DFT results

According to r²SCAN, Mn3Co4Al (space group Fmmm) has a cell volume V (Z = 4) of 364.5 Å³ and a volume per atom of 11.39 Å³.

According to HSE06+D3(BJ), C23H11F5Te2S2 (space group P-1) has a unit cell volume of 1064 Å³, a number of atoms in the cell of 86 and a volume per atom of 12.37 Å³.

At the r²SCAN level, Sc2VH6 (space group Immm) shows a conventional cell volume (18 atoms) of 145.4 Å³.

At the r²SCAN level, Zn2PtO4 (space group Imma) shows a unit cell volume of 312.8 Å³ and a number of formula units Z of 4.

At the B3LYP level, zinc blende indium monoantimonide (space group F-43m) shows a cell volume V (8 atoms) of 295.6 Å³.

According to HSE, CsNbTeO6 (space group Ima2) has a unit cell volume (Z = 4) of 549.7 Å³.

At the GGA-PBE level, cubic perovskite barium lead oxide shows a unit cell volume (5 atoms) of 82.30 Å³.

At the r²SCAN level, LaY2In3Se6 (space group C2/m) shows a unit cell volume of 712.6 Å³ and a number of formula units Z of 2.

According to MACE-MPA-0 (machine-learned potential), Na4RuPtSb4 (space group C2/m) has a volume of the conventional unit cell (20 atoms) of 515.6 Å³ and a volume per atom of 25.78 Å³.

According to PET-OMat-S (machine-learned potential), FeCu4S4 (space group I-42m) has a volume of the unit cell (Z = 2) of 301.0 Å³.

At the PET-OMat-S (machine-learned potential) level, V2SnGe (space group Pmmm) shows a unit cell volume of 65.42 Å³, a number of atoms in the cell of 4 and a volume per atom of 16.35 Å³.

At the HSEsol level, Ba3Bi2Si3O12 (space group P-3) shows a cell volume V (Z = 2) of 630.8 Å³.

According to r²SCAN, MgZn4Se4Te (space group R3m) has a unit-cell volume (hexagonal axes) of 737.9 Å³ and a number of formula units Z of 3.

According to EAM (force field), Ti2TaAl (space group P4/mmm) (remark: doubtful: it relaxed to a cell whose proportions differ from the given one's by over 8%) has a unit cell volume (Z = 1) of 72.03 Å³.

According to GGA-PBEsol, Ge2TeS (space group P4/mmm) has a unit cell volume (4 atoms) of 90.37 Å³ and a volume per atom of 22.59 Å³.

At the r²SCAN level, Ba2Te (space group Pnma) shows a unit cell volume (Z = 4) of 657.2 Å³.

At the r²SCAN level, Al2TaV3O13 (space group C2/m) shows a unit cell volume (Z = 4) of 872.5 Å³.

At the r²SCAN level, In2BP2As (space group P3m1) shows a unit cell volume of 131.0 Å³ and a number of atoms in the cell of 6.

At the r²SCAN level, ZrSbO3F3 (space group R3) shows a cell volume V (hexagonal axes) of 357.6 Å³ and a number of atoms in the cell of 24.

At the r²SCAN+U level, CaLaFeO4 (space group C222_1) shows a volume of the unit cell (Z = 4) of 366.2 Å³.

According to r²SCAN, Sc2MgTiB4N2 (space group P2/m) has a unit cell volume (20 atoms) of 200.0 Å³.

At the HSE level, AgCuAl2S4 (space group I-42m) shows a conventional cell volume (Z = 2) of 318.3 Å³.

At the GGA-PBEsol level, La2PbS4 (space group I-42d) shows a conventional cell volume of 652.0 Å³ and a number of atoms in the cell of 28.

According to SevenNet-0 (machine-learned potential), Pb3ZrTi2O9 (space group P4/mmm) has a unit cell volume of 201.0 Å³ and a number of formula units Z of 1.

According to PBEsol+D3(BJ), In2AlAs3 (space group P3m1) has a volume of the conventional unit cell of 156.5 Å³ and a number of formula units Z of 1.

According to r²SCAN, Rb2Pt4AgTl3 (space group P-4m2) has a volume of the unit cell of 251.5 Å³ and a number of atoms in the cell of 10.

According to optPBE-vdW, Ga2Al3As5 (space group Cm) has a cell volume of 477.2 Å³, a number of formula units Z of 2 and a volume per atom of 23.86 Å³.

At the GGA-PBEsol level, Ca4ZnAl (space group P4/mmm) shows a cell volume (Z = 1) of 176.7 Å³.

At the r²SCAN-L level, SrHfO3 (space group Cmcm) shows a unit cell volume (20 atoms) of 268.7 Å³.

At the r²SCAN level, In2CrTe4 (space group I4/m) shows a unit cell volume (Z = 2) of 489.4 Å³ and a volume per atom of 34.96 Å³.

According to PBE+D3(BJ), AuSb2GaSe5 (space group P3m1) has a cell volume of 209.3 Å³ and a number of formula units Z of 1.

According to PET-OMat-S+D3(BJ) (machine-learned potential), B5N2P3 (space group Imm2) has a unit cell volume of 180.5 Å³ and a number of formula units Z of 2.